First-principles data

Q: What does r2SCAN give for the (001) surface of BaAu (Pnma)?
A: The E<sub>ad</sub> (intact N<sub>2</sub>, r2SCAN) is -0.25 eV.

Task: estimate the r2SCAN result for the (10-10) surface plane of MAX-phase Mn<sub>2</sub>GaC.
Answer: E<sub>ad</sub> (intact N<sub>2</sub>, r2SCAN) -0.09 eV